Computed values

Within DFT-r2SCAN, LiCa2NiN2 (No. 47) is found to have a volume of the conventional unit cell (6 atoms) of 90.72 Å³ and a volume per atom of 15.12 Å³.